Calculations on LaBeAs$_{2}$ in P4/nmm, No. 129 with r2SCAN yield a G of 41 GPa and a Young's modulus of 105 GPa.
Calculations on YMgSn$_{2}$ in I$\bar{4}$2m, No. 121 with r2SCAN yield a G of 41.9 GPa, a Young's modulus of 103 GPa, a Poisson ratio of 0.23, a theoretical density of 5.82 g/cm³, a B of 63.0 GPa and an elastic anisotropy (universal index) of 0.16.